First-principles data

Crystal  Space group  Method  Result
Mg₃AuAl₃Ge₂  #189  DFT (r2SCAN)  E_hull 32 meV/atom; crystal binding energy relative to isolated atoms 3.32 eV atom⁻¹; density of states at the Fermi energy 0.21 per eV per atom; unenhanced Sommerfeld coefficient γ 4.32 mJ/(mol K²); theoretical density 5.11 g/cc; spin-orbit-corrected formation energy per atom -0.323 eV atom⁻¹
BaPd₂In₃  #63  DFT (r2SCAN)  E_hull 9 meV/atom; crystal binding energy relative to isolated atoms 3.55 eV atom⁻¹; density of states at the Fermi energy 0.50 per eV per atom; unenhanced Sommerfeld coefficient γ 7.02 mJ/(mol K²); theoretical density 7.96 g/cc
Ta₂VFe₃  #166  DFT (r2SCAN)  E_hull 8 meV/atom; crystal binding energy relative to isolated atoms 5.89 eV atom⁻¹; density of states at the Fermi energy 0.76 per eV per atom; unenhanced Sommerfeld coefficient γ 10.80 mJ/(mol K²); theoretical density 11.73 g/cc; spin-orbit-corrected formation energy per atom -0.134 eV atom⁻¹
Ta₄Au  #69  DFT (r2SCAN)  E_hull 49 meV/atom; crystal binding energy relative to isolated atoms 7.10 eV atom⁻¹; density of states at the Fermi energy 0.87 per eV per atom; unenhanced Sommerfeld coefficient γ 10.25 mJ/(mol K²); theoretical density 17.16 g/cc; spin-orbit-corrected formation energy per atom -0.058 eV atom⁻¹
Zr5Ge3B  P63/mcm  DFT (r2SCAN)  E_hull 20 meV/atom; crystal binding energy relative to isolated atoms 6.05 eV atom⁻¹; density of states at the Fermi energy 0.54 per eV per atom; unenhanced Sommerfeld coefficient γ 11.52 mJ/(mol K²); theoretical density 7.01 g/cc
NpRh₂Si₂  #139  DFT (r2SCAN)  E_hull 0.0 meV/atom; crystal binding energy relative to isolated atoms 5.96 eV atom⁻¹; density of states at the Fermi energy 0.54 per eV per atom; unenhanced Sommerfeld coefficient γ 6.40 mJ/(mol K²); theoretical density 9.96 g/cc; spin-orbit-corrected formation energy per atom -1.020 eV atom⁻¹
MnPd₃Zn₁₂  #123  DFT (r2SCAN)  E_hull 20 meV/atom; crystal binding energy relative to isolated atoms 2.36 eV atom⁻¹; density of states at the Fermi energy 0.31 per eV per atom; unenhanced Sommerfeld coefficient γ 11.5 mJ/(mol K²); theoretical density 8.67 g/cc
PrCuIn  #189  DFT (r2SCAN)  E_hull 0.0 meV/atom; density of states at the Fermi energy 0.61 per eV per atom; unenhanced Sommerfeld coefficient γ 4.29 mJ/(mol K²); theoretical density 7.74 g/cc